Computed values

| crystal | space group | system | theory | result |
|---|---|---|---|---|
| Sn₆Cu₃AuCo₂ | P312 | - | HSE | calculated bandgap 0.00 eV |
| Nd2O2S | P-3m1 | at 300 K | r²SCAN | 50% thermal conductivity accumulation frequency 65 cm^-1; 90% thermal conductivity accumulation frequency 140 cm^-1 |
| SnMgK₂Te₄ | I4̄2m | (100) facet, thickness t = 4.3 Å | r²SCAN | calculated bandgap 1.99 eV |
| grossular (Al₂Ca₃Si₃O₁₂) | - | praseodymium-on-calcium substitution (PrCa) | r2SCAN with HSE06 band edges | number of unpaired non-4f electrons (q = +1) 0.00; number of unpaired non-4f electrons (q = 0) 1; number of unpaired non-4f electrons (q = -1) 0.00 |